Simulation summary

Task: estimate the r2SCAN+rVV10 result for orthorhombic GdBi$_3$O$_4$Cl$_4$ [Pmm2, no. 25].
Answer: density 7.48 g/cm³, energy above competing phases -8 meV/atom and cohesive energy 4.38 eV/atom

Task: estimate the r2SCAN meta-GGA result for tetragonal CaLa$_4$H$_{14}$ [I4/m, no. 87].
Answer: density 4.78 g/cm³, energy above competing phases -8 meV/atom and cohesive energy 3.35 eV/atom

Q: What does DFT (PBE) give for orthorhombic NbVP [Pnma, no. 62]?
A: The density is 6.88 g/cm³, the energy above competing phases is -83 meV/atom, the cohesive energy is 6.20 eV/atom and the states at Fermi level is 0.67 per eV per atom.

Task: estimate the r2SCAN+rVV10 result for monoclinic Mg$_3$PoSe$_2$ [Cc, no. 9].
Answer: density 4.19 g/cm³, energy above competing phases 36 meV/atom and cohesive energy 3.41 eV/atom